First-principles data

Calculations on CuPr4Br5 (C2/m) with r2SCAN+rVV10 yield an energy above the ground-state hull of 7 meV per atom, a density of states at the Fermi energy of 0.42 per eV per atom, a Sommerfeld constant without mass enhancement of 10.0 mJ/(mol K²) and a ρ of 5.42 g cm⁻³.
With DFT-r2SCAN, we obtain for Au5Sr (P6/mmm) a CV at 50 K of 93.6 J/(mol K), a CV at 100 K of 130.2 J/(mol K), a CV at 200 K of 144.0 J/(mol K), a CV at 298 K of 147.0 J/(mol K), a CV at 600 K of 148.8 J/(mol K) and a CV at 1000 K of 149.4 J/(mol K).
Calculations on ZnCuY2As2O2 (P-4m2) with DFT-r2SCAN yield an energy above the ground-state hull of 13 meV per atom, a cohesive energy (E_coh) of 5.10 eV atom⁻¹, a density of states at the Fermi energy of 0.17 per eV per atom, a Sommerfeld constant without mass enhancement of 3.20 mJ/(mol K²) and a ρ of 6.03 g cm⁻³.
Calculations on Al2ZnGeN4 (I-42m) with DFT-r2SCAN yield a CV at 50 K of 9.6 J/(mol K), a CV at 100 K of 38.4 J/(mol K), a CV at 200 K of 91.2 J/(mol K), a CV at 298 K of 129.6 J/(mol K), a CV at 600 K of 176.0 J/(mol K) and a CV at 1000 K of 190.4 J/(mol K).
With DFT-r2SCAN, we obtain for Ca2Ag3 (R-3m) an energy above the ground-state hull of 78 meV per atom, a cohesive energy (E_coh) of 2.77 eV atom⁻¹, a density of states at the Fermi energy of 0.41 per eV per atom, a Sommerfeld constant without mass enhancement of 4.75 mJ/(mol K²) and a ρ of 5.27 g cm⁻³.
With PBEsol+DMFT, we obtain for CuNb2CS2 (P3m1) an electronic specific heat coefficient of 3.984 mJ/(mol K²).
Calculations on Sr11In7 (Fm-3m) with DFT-r2SCAN yield a phonon contribution to the entropy (T = 50 K) of 198 J/(mol K), a phonon contribution to the entropy (T = 100 K) of 443 J/(mol K), a phonon contribution to the entropy (T = 200 K) of 734 J/(mol K), a phonon contribution to the entropy (T = 298 K) of 909 J/(mol K), a phonon contribution to the entropy (T = 600 K) of 1220 J/(mol K) and a phonon contribution to the entropy (T = 1000 K) of 1451 J/(mol K).
Calculations on CaB2O4 (Pbcn) with DFT-r2SCAN yield a CV at 50 K of 15.4 J/(mol K), a CV at 100 K of 44.1 J/(mol K), a CV at 200 K of 79.8 J/(mol K), a CV at 298 K of 102.9 J/(mol K), a CV at 600 K of 142.1 J/(mol K) and a CV at 1000 K of 160.3 J/(mol K). Measurements on it find a heat capacity of 103.98 J/(mol K) (single crystal, 298 K).
With DFT-r2SCAN, we obtain for LaAu2Sn3 (C2/m) an energy above the ground-state hull of 61 meV per atom, a cohesive energy (E_coh) of 3.92 eV atom⁻¹, a density of states at the Fermi energy of 0.30 per eV per atom, a Sommerfeld constant without mass enhancement of 4.26 mJ/(mol K²), a ρ of 9.73 g cm⁻³ and a ΔHf (incl. SOC) of -0.510 eV atom⁻¹.
With r2SCAN+rVV10, we obtain for PbAg2K3Cl9 (P-3m1) an energy above the ground-state hull of 58 meV per atom, a cohesive energy (E_coh) of 3.03 eV atom⁻¹, a density of states at the Fermi energy of 0.34 per eV per atom, a Sommerfeld constant without mass enhancement of 12.0 mJ/(mol K²), a ρ of 3.40 g cm⁻³ and a ΔHf (incl. SOC) of -1.411 eV atom⁻¹.
With DFT-r2SCAN, we obtain for NiAl3 with Ag on 1 of 8 Ni sites and Bi on 5 of 24 Al sites (remark: it fails the test of stability) a relative volume change upon formation from the pure elements of -5.65 %, a formation energy of -0.1219 eV/atom and an E(compound) − E(competing phases) of 0.2381 eV/atom.
Calculations on Y2Pd3CuAl4 (P-4m2) with DFT-r2SCAN yield an energy above the ground-state hull of 51 meV per atom, a cohesive energy (E_coh) of 4.66 eV atom⁻¹, a density of states at the Fermi energy of 0.61 per eV per atom, a Sommerfeld constant without mass enhancement of 14.4 mJ/(mol K²) and a ρ of 6.11 g cm⁻³.
With a learned potential, harmonic, on a structure that the potential relaxed and DFT didn't, we obtain for In2TiSe5 (P-1) an edge ratio ν_high/ν_low of the lowest-lying vibrational band gap predicted by an ML potential (1 for a gapless spectrum) of 1, a MLIP zero-point energy E_ZPE of 26.0 meV per atom and a vibrational entropy at 298 K from a machine-learning potential of 316.0 J/(mol K).
With DFT-r2SCAN, we obtain for Ga3Cu2Hf (Cmmm) an energy above the ground-state hull of 85 meV per atom, a cohesive energy (E_coh) of 4.02 eV atom⁻¹, a density of states at the Fermi energy of 0.31 per eV per atom, a Sommerfeld constant without mass enhancement of 4.38 mJ/(mol K²), a ρ of 9.53 g cm⁻³ and a ΔHf (incl. SOC) of -0.239 eV atom⁻¹.
With a learned potential, harmonic, on a structure that the potential relaxed and DFT didn't, we obtain for Cd2ZnSe3 (Cmc21) an edge ratio ν_high/ν_low of the lowest-lying vibrational band gap predicted by an ML potential (1 for a gapless spectrum) of 1.08, a MLIP zero-point energy E_ZPE of 25.7 meV per atom and a vibrational entropy at 298 K from a machine-learning potential of 239.4 J/(mol K).
With DFT-r2SCAN, we obtain for VTi5C5 (C2/m) an energy above the ground-state hull of 75 meV per atom, a cohesive energy (E_coh) of 6.87 eV atom⁻¹, a density of states at the Fermi energy of 0.37 per eV per atom, a Sommerfeld constant without mass enhancement of 9.6 mJ/(mol K²) and a ρ of 4.92 g cm⁻³.
Calculations on A15 V3Si with DFT-r2SCAN yield a phonon contribution to the entropy (T = 50 K) of 3.6 J/(mol K), a phonon contribution to the entropy (T = 100 K) of 21.2 J/(mol K), a phonon contribution to the entropy (T = 200 K) of 64.4 J/(mol K), a phonon contribution to the entropy (T = 298 K) of 98.0 J/(mol K), a phonon contribution to the entropy (T = 600 K) of 163.6 J/(mol K) and a phonon contribution to the entropy (T = 1000 K) of 213.6 J/(mol K). In the lab, V3Si (Pm-3n) shows a standard entropy of 97.9 J/(mol K) (cubic, 298 K).
With PBEsol+DMFT, we obtain for Rh2Ni (Immm) an electronic specific heat coefficient of 16.299 mJ/(mol K²).
With PBEsol+DMFT, we obtain for Al3V2 (P-1) an electronic specific heat coefficient of 5.490 mJ/(mol K²).
Calculations on allabogdanite (Fe2P) (Pnma) with DFT-r2SCAN yield an energy above the ground-state hull of 7 meV per atom, a cohesive energy (E_coh) of 4.56 eV atom⁻¹, a density of states at the Fermi energy of 0.23 per eV per atom, a Sommerfeld constant without mass enhancement of 1.62 mJ/(mol K²) and a ρ of 7.12 g cm⁻³. In experiments on it, the density is 6.86 g/cm³ (allabogdanite).
Calculations on co-substituted Au2Pb (Ag on 3/16 Au sites, Bi on 2/8 Pb sites) with DFT-r2SCAN yield a relative volume change upon formation from the pure elements of -4.02 %, a formation energy of -0.0442 eV/atom and an E(compound) − E(competing phases) of 0.0022 eV/atom.
Calculations on GaPt4MgSc2 (R-3m) with DFT-r2SCAN yield an energy above the ground-state hull of 57 meV per atom, a cohesive energy (E_coh) of 5.49 eV atom⁻¹, a density of states at the Fermi energy of 0.42 per eV per atom, a Sommerfeld constant without mass enhancement of 7.92 mJ/(mol K²), a ρ of 12.23 g cm⁻³ and a ΔHf (incl. SOC) of -1.036 eV atom⁻¹.
With r2SCAN+rVV10, we obtain for In2YLaSe4 (P2/m) a CV at 50 K of 106.4 J/(mol K), a CV at 100 K of 163.2 J/(mol K), a CV at 200 K of 188.8 J/(mol K), a CV at 298 K of 194.4 J/(mol K), a CV at 600 K of 198.4 J/(mol K) and a CV at 1000 K of 199.2 J/(mol K).
With DFT-r2SCAN, we obtain for Ni2Ge (P-1) an energy above the ground-state hull of 94 meV per atom, a cohesive energy (E_coh) of 4.56 eV atom⁻¹, a density of states at the Fermi energy of 0.37 per eV per atom, a Sommerfeld constant without mass enhancement of 2.61 mJ/(mol K²) and a ρ of 9.04 g cm⁻³.